With r2SCAN+rVV10, we obtain for orthorhombic SrSe2 in No. 62 an average QTAIM charge of Sr of 1.48 e and an average QTAIM charge of Se of -0.74 e.